| compound | space group | system | theory | lowest ω_opt(Γ) (< 0 if imaginary) [1/cm] | average electronic part of the relative permittivity | direction-averaged n(0) |
|---|---|---|---|---|---|---|
| sodium cadmium orthophosphate (NaCdPO4) | I-4 | ε_biax = +3% in the (100) plane, all other strains zero | DFT-PBEsol | 109.5 | 2.566 | 1.602 |